With HSE06, we obtain for La2CoRh3Pt6 (No. 12) (remark: not the ground state; doubtful) an energy of mixing from LaRh2Pt3 and LaCo2Pt3 in the Cmmm structure of -11.88 meV/atom.